Calculated properties

As measured, Sc2S3 (Fddd) has a band gap of 2.8 eV. RS-DDH predicts that scandium(III) sulfide (R-3c) has a calculated band gap of 2.56 eV.
Experiment gives bulk AgCl (Fm-3m) a band gap of 3.25 eV. HISS predicts that the (11-20) surface plane of silver chloride (R3m) (4.2 Å film) has a calculated band gap of 4.10 eV.
HSE06 hybrid DFT predicts that BaCaAs2 (P-62m) has a calculated band gap of 0.57 eV.
r2SCAN meta-GGA gives HoErAc2O6 (P21/c) (remark: 4f levels left out) a calculated band gap of 5.04 eV.